## ZrSiC2 (space group P-4m2)
PET-MAD-S 1.6 (machine-learned potential) results
volume of the unit cell (4 atoms): 52.78 Å³
volume per atom: 13.19 Å³

## BiGaO3 (space group No. 161)
PBE results
unit cell volume (hexagonal axes, Z = 6): 379.9 Å³

## Bi2NiMg4 (space group No. 140)
r²SCAN results
volume of the unit cell: 621.6 Å³
number of formula units Z: 4

## Ba2TlSbO6 (space group R-3)
AM05 results
unit cell volume (hexagonal axes, 30 atoms): 447.9 Å³